Calculations on CsSrH2F (P4/mmm) (+1% biaxial strain in the (001) plane) with r²SCAN (remark: without LO-TO splitting) yield a top optical phonon of 1004 cm-1.